Calculated properties

crystal; symmetry; theory; result
magnesium hafnium nitride Mg₄Hf₁₁N₁₆; I4/mmm, tetragonal; r²SCAN; "least plasma energy over polarisations 4.31 eV; ratio of the second-greatest to the greatest of the three principal plasma energies 1; share of sunlight that a flat surface absorbs 52 %; transmittance of daylight through a film 200 nm thick 17 %; plasmonic quality −ε1/ε2 at 555 nm 0.00; reflectance at 555 nm 11 %"
Ga₃GeO₆; Ia-3, cubic; r²SCAN; "least plasma energy over polarisations 2.11 eV; ratio of the second-greatest to the greatest of the three principal plasma energies 1; share of sunlight that a flat surface absorbs 78 %; transmittance of daylight through a film 10 nm thick 77 %; plasmonic quality −ε1/ε2 at 633 nm 0.00; reflectance at 633 nm 28 %"